{"compound": "GdBi2O4F", "space_group": "#123", "method": "r2SCAN shifted to the HSE06 gap", "theoretical optical absorption onset relative to Eg [eV]": 0.60, "direct absorption onset at α = 10 μm⁻¹ [eV]": 4.39, "absorption coefficient at 589 nm from direct transitions [per μm]": 0.00, "limiting efficiency of a 0.5-micrometre-thick solar cell based on the direct absorption spectrum [%]": 4.8}
{"compound": "C20H24CoN14O4", "space_group": "P-1", "method": "r2SCAN+rVV10", "Co magnetic moment [Bohr magnetons]": 2.59}
{"compound": "Fm-3m NaBr(100) on Fd-3m Ge(100)", "method": "r2SCAN+rVV10", "work of separation per unit area [J/m^2]": 0.363, "shortest film–substrate distance [Å]": 3.08, "interfacial dipole shift [eV]": -1.03}
{"compound": "Ru6ZnGa5", "space_group": "#65", "method": "DFT-r2SCAN", "Bader volume averaged over Ru sites [Å³]": 16.2, "Bader volume averaged over Zn sites [Å³]": 10.5, "Bader volume averaged over Ga sites [Å³]": 10.9}